Simulation summary

Calculations on the lanthanum cadmium zinc phosphide LaCd$_{2}$ZnP$_{3}$ [Cmcm] (temperature: 300) with HSE06 hybrid DFT yield a lattice thermal conductivity in its best direction at 300 K by the Boltzmann equation in HSE06 of 7.04 W/(m K), a mean lattice thermal conductivity with one isotope of each element at 300 K by the Boltzmann equation in HSE06 of 5.37 W/(m K), a share of the heat-carrying phonons' scattering that is by four-phonon collisions at 300 K by the Boltzmann equation in HSE06 of 7.7 %, a free path beyond which half of the heat is carried at 300 K by the Boltzmann equation in HSE06 of 28.8 nm, a lattice thermal conductivity along a at 300 K by the Boltzmann equation in HSE06 of 7.04 W/(m K) and a lattice thermal conductivity along b at 300 K by the Boltzmann equation in HSE06 of 7.04 W/(m K). With r2SCAN meta-GGA, we obtain for ordered Hf$_{0.25}$Ti$_{0.75}$Mn [P4/mmm] a quadrupole coupling size (Mn) of 3.62 MHz and a highest NQR line (Mn) of 1.04 MHz.